| Formula | Symmetry | Method | Electron occupation of the 3p subshell per phosphorus atom | Occupied P 3p band centre relative to the VBM [eV] | Electron occupation of the 2p subshell per oxygen atom | Occupied O 2p band centre relative to the VBM [eV] |
|---|---|---|---|---|---|---|
| GeTa3(PO4)6 | R3 | r²SCAN | 1.0 | -9.48 | 4.7 | -6.96 |